Computed values

With r2SCAN+U, we obtain for a (100) slab of orthorhombic SrCaCoF7 (strontium calcium cobalt fluoride) (space group No. 62) (F termination above CaF4, from the bulk band edges) a surface electron affinity of 5.66 eV.
Calculations on a (100) slab of orthorhombic BaVO2(SeO3)F (space group No. 61) (O termination above V, from the bulk band edges) with r2SCAN yield a surface electron affinity of 3.89 eV.
With HSE06, we obtain for a (100) slab of monoclinic Cr2P5O16 (space group No. 13) (a half layer of O termination above a half layer of O and O, from the bulk band edges) a surface electron affinity of 8.56 eV.
Calculations on a (100) slab of monoclinic BiS2 (bismuth sulfide) (space group No. 4) (Bi termination above S, from the bulk band edges) with r2SCAN+rVV10 yield a surface electron affinity of 4.06 eV.
Calculations on a (110) slab of monoclinic Mn(SO4)2 (space group No. 12) (O termination above O and S, from the bulk band edges) with HSE06 yield a surface electron affinity of 6.95 eV.
Calculations on a (110) slab of α-SeO2 (a half layer of O termination above a half layer of Se, a half layer of O, a half layer of Se, 2 O, a half layer of O and Se, from the bulk band edges) with HSE06 yield a surface electron affinity of 4.16 eV.
Calculations on a (010) slab of Rh2O3(II)-type Ga2O3 (film thickness 7.5 Å) with r2SCAN yield a surface electron affinity of 5.30 eV. As measured, Ga2O3 (C2/m) has a surface electron affinity of 4 eV (approximate).
With HSE06, we obtain for a (111) slab of monoclinic Ti3TaO8 (titanium tantalum oxide) (space group No. 3) (O termination above O and O, from the bulk band edges) a surface electron affinity of 4.41 eV.
Calculations on the neutral tellurium vacancy (site 5 of 5) in a sheet of In2Ga4Te5Se (cell size N_atoms = 36) with r2SCAN (remark: doubtful) yield an electron affinity of 3.75 eV.
Calculations on the (010) surface of Ba3PtS2 (space group Immm) (ending in Ba3PtS2 over Ba3PtS2, from the bulk band edges) with HSE06 yield a surface electron affinity of 1.93 eV.
With HSE06, we obtain for a (011) slab of triclinic C5H10N7NaO2 (space group No. 2) (H (out of NaC3H2N) termination above H (out of CH2), H (out of HN), CO (out of CNO), N, H, N (out of CNO), N (out of HN), CH (out of CH2), NaC3HN (out of NaC3H2N) and HN, from the bulk band edges) a surface electron affinity of 1.27 eV.
Calculations on a (001) slab of monoclinic CaSb2F8 (space group No. 12) (Sb termination above F, from the bulk band edges) with HSE06 yield a surface electron affinity of 1.67 eV.
With HSE06, we obtain for a (100) slab of orthorhombic SrSc2O4 (strontium scandium oxide) (space group No. 63) (SrSc2O4 termination above SrSc2O4, from the bulk band edges) a surface electron affinity of 1.64 eV.
With r2SCAN, we obtain for a (101) slab of tetragonal Zr2Ni2InSb (zirconium nickel indium antimonide) (space group No. 122) (Ni termination above ZrSb, from the bulk band edges) a surface electron affinity of 3.65 eV.
With r2SCAN, we obtain for the (110) surface of Ru2TiSi (space group Fm-3m) (ending in Ru2TiSi over Ru2TiSi, from the bulk band edges) a surface electron affinity of 3.88 eV.
Calculations on a (001) slab of tetragonal Nb2RuPdSn2 intermetallic (space group No. 122) (Nb2Sn2 termination above RuPd, from the bulk band edges) with HSE06 yield a surface electron affinity of 3.85 eV.
With r2SCAN, we obtain for a (102) slab of orthorhombic DyAsTe (space group No. 62) (As termination above Te, from the bulk band edges) (remark: 4f levels left out) a surface electron affinity of 4.71 eV.
With r2SCAN, we obtain for a (110) slab of tetragonal Cs3MgH5 (cesium magnesium hydride) (space group No. 140) (Cs termination above 2 H, from the bulk band edges) a surface electron affinity of 0.18 eV.
With HSE06, we obtain for a (10-1) slab of monoclinic LaSe2 (lanthanum selenide) (space group No. 14) (La termination above Se, from the bulk band edges) a surface electron affinity of 3.84 eV.
With r2SCAN, we obtain for a (010) slab of matteuccite (NaHSO4·H2O) (O (out of HO) termination above H (out of HO) and H, from the bulk band edges) a surface electron affinity of 1.59 eV.
With HSE06, we obtain for the (110) surface of BaNiF4 (space group Cmc21) (ending in F over Ba, from the bulk band edges) a surface electron affinity of 0.49 eV.
Calculations on a (001) slab of monoclinic NaDyNiWO6 (space group No. 4) (a half layer of Na2O2 termination above 2 O, from the bulk band edges) with HSE06 (remark: 4f levels left out) yield a surface electron affinity of 1.51 eV.
Calculations on the (0001) surface of Ba2SrWO6 (space group R-3) (ending in half a plane of Sr over Ba, from the bulk band edges) with r2SCAN yield a surface electron affinity of -0.04 eV.
With PBEsol, we obtain for a (010) slab of monoclinic CdZn4S2Te3 (space group No. 8) (film thickness 4.2 Å) a surface electron affinity of 3.16 eV.
Calculations on a (010) slab of orthorhombic BaMnF4 (barium manganese fluoride) (space group No. 36) (film thickness 7.5 Å) with r2SCAN (remark: not the ground state) yield a surface electron affinity of 1.69 eV.
Calculations on a neutral Sn-on-Se antisite (next to 1 Sn and 2 Te) in a sheet of Sn2TeSe6 (27-atom cell) with r2SCAN (remark: doubtful) yield an electron affinity of 4.88 eV.
Calculations on the (001) surface of SrAgSF (space group P4/nmm) (ending in half a plane of Ag over S, from the bulk band edges) with r2SCAN yield a surface electron affinity of 3.64 eV.
With HSE06, we obtain for the (10-11) surface of Li3SrMnN3 (space group R-3) (ending in Li over N, from the bulk band edges) a surface electron affinity of 0.07 eV.
Calculations on a (001) slab of alpha-HIO3 (O termination above I, from the bulk band edges) with HSE06 yield a surface electron affinity of 4.15 eV.
Calculations on a (010) slab of monoclinic CrSnO4 (chromium tin oxide) (space group No. 14) (O termination above O and CrSn, from the bulk band edges) with HSE06 yield a surface electron affinity of 5.76 eV.
With r2SCAN+rVV10, we obtain for a (100) slab of tetragonal U(P2S6)2 (space group No. 88) (PS termination above S, from the bulk band edges) a surface electron affinity of 5.20 eV.
With HSE06, we obtain for the (011) surface of BaCuO2(O2) (space group P-1) (ending in BaO over O, from the bulk band edges) a surface electron affinity of 3.00 eV.